According to PBEsol+DMFT at 600 K, paramagnetic, Mn$_3$O$_6$W (R$\bar{3}$) has a maximum instantaneous local moment along a single axis (DMFT) of 4.85 μ_B, a largest long-lived local moment of the paramagnet along a single axis from dynamical mean-field theory of 4.83 μ_B and a paramagnetic bandgap E$_g$ calculated with DMFT of 2.88 eV.